Calculations on the (010) face of NbMoB (Cmcm, no. 63) with r²SCAN yield a surface energy γ of 3.46 J m⁻².

Calculations on the (412) face of SrPtSi (P2_13, no. 198) with r²SCAN yield a surface energy γ of 1.21 J m⁻².

With r²SCAN, we obtain for the (210) face of Ba2CuNbO6 (Fm-3m, no. 225) (remark: may be polar) a surface energy γ of 1.12 J m⁻².

With r²SCAN, we obtain for the (001) face of tetragonal YNbO4 (I4_1/a, no. 88) (terminated by 2 O, with YNb beneath) a surface energy γ of 1.00 J m⁻².